Computed values

Q: What does DFT (r2SCAN) give for La2Au4AlGe3 in P-4m2?
A: The principal EFG component V_zz at the La site is 4.62 ×10²¹ V/m², the La-site field-gradient asymmetry parameter is 0.95, the magnitude of C_Q(La) is 23.0 MHz, the highest La NQR frequency is 4.46 MHz, the principal EFG component V_zz at the Al site is -2.34 ×10²¹ V/m² and the Al-site field-gradient asymmetry parameter is 0.00.

Task: estimate the MACE-MPA-0 (machine-learned potential) result for VGe2W3 in P4/mmm.
Answer: min. optical phonon freq. at Γ (imag. as negative) 61.30 1/cm

Q: What does DFT (r2SCAN) give for Ni2VAl in P4/mmm?
A: The magnetization is 0.54 T and the spin polarization at the Fermi level is 37 %.

Q: What does DFT (r2SCAN) give for Ca5PtAu4 in P4/mmm?
A: The intraband plasma frequency is 5.99 eV, the root-mean-square Fermi velocity is 7.54 ×10⁵ m/s, the ρλ is 11.5 ×10⁻¹⁶ Ω m², the minimum plasma frequency is 5.97 eV, the largest principal plasma frequency is 6.03 eV and the electrical resistivity times electron mean free path (ρ·λ) for transport along the best axis is 11.3 ×10⁻¹⁶ Ω m².

Q: What does HSE06+D3 give for NdSmO3 in R-3?
A: The highest Γ-point phonon frequency without LO–TO splitting (HSE06) is 580 1/cm, the HSE06 intensity of the strongest IR band as a share of the total IR intensity is 44 %, the integrated molar absorption coefficient of the strongest IR line at the HSE06 level is 1975 km/mol per formula unit, the volume-normalised total infrared band strength at the HSE06 level is 57.15 km/mol per Å³ and the ν (strongest IR line, HSE06) is 279 1/cm.

Q: What does r²SCAN with HSE06 band edges give for interstitial Ga (Ga_i) in chalcopyrite silver gallium disulfide in I-42d (remark: further charges may be stable)?
A: The (+3/+1) charge transition level above the VBM is 0.50 eV and the (+3/+1) charge transition level below the CBM is 1.75 eV.

Task: estimate the DFT (r2SCAN) result for Ca6PtAu5 in Cmmm.
Answer: ΔH_f -0.84 eV/atom

Task: estimate the DFT (r2SCAN) result for the (001) surface of Ba2PdSn6 in Amm2.
Answer: E_surf 0.51 J m⁻²

Q: What does r²SCAN+rVV10 with HSE06 band edges give for the BaI2(100)/KF(100) interface?
A: The valence band discontinuity ΔE_v (positive if higher in the film) is 1.06 eV and the conduction band discontinuity ΔE_c (positive if higher in the film) is -3.44 eV.

Task: estimate the DFT (r2SCAN) result for Ba2Sr2In3 in R-3m.
Answer: mean Bader effective charge Q_B of Ba 1.05 e, mean Bader effective charge Q_B of Sr 1.25 e and mean Bader effective charge Q_B of In -1.53 e

Q: What does DFT (r2SCAN) give for amorphous B15Co68Zr17 alloy (remark: a learned potential made the glass)?
A: The mass density (ρ) is 8.005 g/cm3 and the formation energy is -0.083 eV/atom.

Q: What does r²SCAN+rVV10 give for hole self-trapping in WSeS (tungsten sulfide selenide) in P-6m2 (remark: no self-trapped carrier was found)?
A: The E_trap is 0.00 eV.

Task: estimate the PBEsol+DMFT result for a (100)-oriented surface of Sr2CuGe2O7 in P-421m (8.3 Å film).
Answer: maximum long-time d-shell magnetic moment in the paramagnetic phase 0.919 Bohr magnetons and largest equal-time local magnetic moment of any d shell 0.976 Bohr magnetons

Q: What does DFT (r2SCAN) give for Sc2Ru3Sn in Cmmm?
A: The λ_dip (reflectance) is 720 nm and the dip reflectivity R_dip is 38 %.

Q: What does r²SCAN+rVV10 give for the InSb(100)/monoclinic ZrO2(11-1) interface?
A: The work of separation per unit area is 0.516 J m⁻², the shortest interfacial contact distance is 2.25 Å and the interfacial dipole is 0.537 eV.

Task: estimate the DFT (r2SCAN) result for VCuZn6 in P4/mmm.
Answer: intraband plasma frequency 3.48 eV, root-mean-square Fermi velocity 3.93 ×10⁵ m/s, ρλ 17.5 ×10⁻¹⁶ Ω m², minimum plasma frequency 3.39 eV, largest principal plasma frequency 3.53 eV and electrical resistivity times electron mean free path (ρ·λ) for transport along the best axis 16.5 ×10⁻¹⁶ Ω m²

Q: What does DFT (r2SCAN) give for AcTcO4F2 in P1?
A: The principal EFG component V_zz at the Ac site is 38.2 ×10²¹ V/m², the Ac-site field-gradient asymmetry parameter is 0.95, the principal EFG component V_zz at the Tc site is 2.47 ×10²¹ V/m², the Tc-site field-gradient asymmetry parameter is 0.80, the magnitude of C_Q(Tc) is 7.70 MHz and the highest Tc NQR frequency is 1.21 MHz.

Q: What does r²SCAN+SOC give for holes in Ba2TiSnO6 in Fm-3m?
A: The S (600 K, doping 1e+18 cm⁻³) is 809 μV/K, the S (600 K, doping 1e+19 cm⁻³) is 610 μV/K, the S (600 K, doping 1e+20 cm⁻³) is 412 μV/K and the S (600 K, doping 1e+21 cm⁻³) is 215 μV/K.

Q: What does DFT (r2SCAN) give for Ca2MgAg3Zn4 in P-4m2?
A: The ρλ along the worst axis is 15.6 ×10⁻¹⁶ Ω m².

Q: What does DFT (r2SCAN) give for YZrCu2Ga2 in P-6m2?
A: The real dielectric function ε_1(633 nm) is 0.11 and the imaginary part of the dielectric function at 633 nm is 15.

Q: What does DFT (PBEsol) give for CuAl2-type dimolybdenum boride?
A: The N(E) within ~0.4 eV of E_F is 0.644 states/eV per atom.

Q: What does r²SCAN+rVV10 with HSE06 band edges give for substitutional O on the Br site (OBr) in CsNb4Br11 in Pmma (site 4j at 0.09 0.5 0.22)?
A: The (+1/0) charge transition level above the VBM is 0.10 eV and the (+1/0) charge transition level below the CBM is 0.99 eV.

Q: What does r²SCAN+U give for Sr2LaWO6 in P-1?
A: The bulk modulus K is 129 GPa.

Q: What does DFT (r2SCAN) give for a (210)-oriented surface of Ti3TaN4 in Pm-3m (terminated by a half layer of Ti2N2, with TiTaN2 beneath)?
A: The surface energy averaged over both terminations is 2.32 J m⁻² and the average isotropic surface stress (positive = tensile) is 2.5 N/m.